Calculated properties

With r²SCAN, we obtain for tetrasodium uranyl tricarbonate in Cc, No. 9 an ion-clamped dielectric constant of 2.65, an ionic dielectric constant of 4.24, a refraction index of 1.63, a linear birefringence of 0.156, a R (below Eg) of 0.057 and an electronic polarisability of 20.2 Å³ per formula unit. Measurements on Na4UO2(CO3)3 (phase not stated) find a refractive index of 1.531 (at 589 nm, least principal value).